Calculated properties

Compound  Symmetry  Method  Remark  Result
TiPtAl3  I4/mmm  r²SCAN  -  total magnetic moment 0.00 μB per formula unit
Mn3Fe3Pt2Ni4  P2/m, monoclinic  GGA-PBEsol  another spin order may be lower  magnetic moment 21.93 μB/formula unit
CaCu3MnRu3O12  R-3, rhombohedral  r2SCAN+U  -  net moment 0.00 μB/formula unit
Hf(CN2)Cl2  Cmmm, orthorhombic  r²SCAN  -  total spin moment 0.00 μB/formula unit
La23RhAl72  P-6m2, hexagonal  GGA-PBEsol  -  magnetic moment 0.00 μB per formula unit
K2Au15Pb2  R-3m, rhombohedral  r²SCAN  -  total magnetic moment per formula unit 0.00 μB
CoOsBe4  P321  r²SCAN  -  magnetic moment 0.52 μB/formula unit
chalcopyrite TlCuSe2  -  r2SCAN+rVV10  -  net magnetic moment 0.00 μB per formula unit